Simulation summary

r2SCAN predicts that Lu2Rh3Cd (P-3m1, No. 164) has a volume of 17.6 Å³ per atom.

r2SCAN gives alpha-UB2C a formation energy of -0.49 eV per atom.

SevenNet-0+D3(BJ) (machine-learned potential) gives a nanosheet of Hf2Zr3S7Se3 (Cm, No. 8) (number of layers: 1) a formation energy of -1.45 eV per atom.

r²SCAN+rVV10 predicts that K3WO(SH)S3 (Pmn21) has a field gradient Vzz (H) of 2.20 ×10²¹ V/m², a field gradient's asymmetry (H) of 0.01, a quadrupole coupling size (H) of 0.152 MHz and a highest NQR line (H) of 0.114 MHz.

r2SCAN predicts that Pd2Cu2Sn (C2/m, No. 12) (under biaxial strain of +1% in the (001) plane) has a reflectance at 589 nm of 57.82 %, a refractive index at 589 nm of 1.611, an extinction coefficient at 589 nm of 2.909, a refractive index at 193 nm of 1.541 and an extinction coefficient at 193 nm of 1.732.

r²SCAN+rVV10 predicts that Y3Te2S (I4/mmm, No. 139) has a unscreened plasma energy of free electrons of 3.89 eV, a least unscreened plasma energy over polarisations of 0.99 eV, a lowest plasmon of 2.24 eV, a width of clear window above plasmon of 0.00 eV, a plasmonic quality −ε1/ε2 at 633 nm of 0.39 and a sunlight absorbed by an opaque piece of 46 %.

r²SCAN+rVV10 gives KNa2SbI6 (R3, No. 146) a quadrupole coupling size (Sb) of 5.26 MHz and a highest NQR line (Sb) of 1.58 MHz.

r2SCAN predicts that NiCu2Al6 (Immm) has a states at the Fermi level per eV per atom of its element (Ni 3d) of 0.29, a states at the Fermi level per eV per atom of its element (Cu 3d) of 0.057 and a states at the Fermi level per eV per atom of its element (Al 3p) of 0.33.